Computed values

Within r²SCAN, K<sub>2</sub>CdO<sub>2</sub> (No. 60) is found to have a 1D u<sub>rms</sub>(K) at 298 K of 0.140 Å, a 1D u<sub>rms</sub>(Cd) at 298 K of 0.110 Å and a 1D u<sub>rms</sub>(O) at 298 K of 0.123 Å. Within r²SCAN, Fe<sub>3</sub>Co (No. 65) is found to have a calculated density of 8.18 g/cm3. Within r²SCAN, YB<sub>2</sub>C<sub>2</sub> (No. 55) is found to have a r2SCAN resistivity of a square wire of width 8 nm at room temperature, including any spin-orbit correction of 28.0 μΩ cm, a Drude relaxation time at room temperature (r2SCAN, with any spin-orbit correction) of 15.5 fs, a phonon-limited resistivity at 77 K from the Ziman formula (r2SCAN, including any spin-orbit correction) of 1.41 μΩ cm, an ω<sub>p</sub> (r2SCAN + SOC correction, if any) of 4.29 eV, a (1/ρ)(dρ/dT) of the phonon-limited resistivity at room temperature in r2SCAN with any SOC correction of 0.493 % per K and a ρ<sub>max</sub>/ρ<sub>min</sub> over directions (r2SCAN, SOC-corrected where applicable) of 1.44. Zr3Ti2Zn3 (Immm) was studied in r²SCAN, where its on-site magnetic moment m_Ti equals 0.57 Bohr magnetons. Pm-3m AuZn(100) on R-3c AlF3(01-12) was studied in r2SCAN+rVV10 (remark: this method failed a lab check: work of separation), where its work of separation (WoS) equals 0.64 J m⁻². Zr on Y's site in YScO3 (Ibca) (site 8e at 0 0.25 0.04, in the growth that favours it most) was studied in r2SCAN with HSE06 band edges, where its defect formation energy E^f for a mid-gap Fermi level equals -1.63 eV. the bismuth(III) selenide(100) surface (No. 11) (7.2 Å slab) was studied in WC, where its calculated bandgap energy equals 1.04 eV. Experimentally, bulk Bi2Se3 (rhombohedral, R-3m) has a band gap of 0.3 eV (single crystal). PbMgZnF<sub>6</sub> (No. 163) was studied in r²SCAN, where its EFG V<sub>zz</sub> (Pb) equals -5.46 ×10²¹ V/m², its asymmetry parameter of the electric field gradient at Pb equals 0.00, its EFG V<sub>zz</sub> (Mg) equals 0.23 ×10²¹ V/m², its asymmetry parameter of the electric field gradient at Mg equals 0.00, its abs(C<sub>Q</sub>) for Mg equals 1.10 MHz and its highest Mg NQR frequency equals 0.331 MHz. Within HSE, CaFeF<sub>5</sub> (No. 14) is found to have a calculated smallest direct gap of 5.12 eV. Y<sub>2</sub>Mg<sub>7</sub> (No. 166) was studied in r²SCAN, where its DOS at the Fermi level equals 0.67 per eV per atom. Within GGA-PBEsol, AgHg2InSe4 (I-42m) is found to have a lowest zone-centre optic mode frequency (negative when imaginary) of 23.57 cm-1. SrLaMnSnO6 (P1) was studied in r2SCAN+U, where its elastic constant C<sub>45</sub> equals -0.1 GPa, its elastic constant C<sub>46</sub> equals -2.8 GPa and its elastic constant C<sub>56</sub> equals 4.0 GPa. Within r2SCAN with HSE06 band edges, Er3Si5 on Si(001), with segregated Mg (remark: this method failed its lab check; 4f levels left out) is found to have a Φ<sub>Bn</sub> of 0.15 eV and a Φ<sub>Bp</sub> of 0.97 eV. Zr<sub>9</sub>Ir<sub>7</sub>In<sub>14</sub> (No. 225) was studied in r²SCAN, where its D(E<sub>F</sub>) with spin-orbit interaction equals 0.29 per eV per atom. Within r2SCAN+U, SrCdCo<sub>2</sub>F<sub>8</sub> (No. 65) is found to have a net magnetic moment μ of 0.00 μB per atom. CsBaAcCl6 (P-31c) was studied in r2SCAN+rVV10, where its Ac 5f-band center vs. VBM (occupied states) equals -0.54 eV, its per-atom electron population of the occupied Cl(3p) states equals 5.6 and its Cl 3p-band center vs. VBM (occupied states) equals -0.64 eV.